Computed values

Crystal, Theory, Minimum film–substrate interatomic distance [Å]
"chalcopyrite ZnSnSb2(100)/tetragonal InGaSb2(001) [zincblende (100)] junction, fit 3", r²SCAN+rVV10, 2.64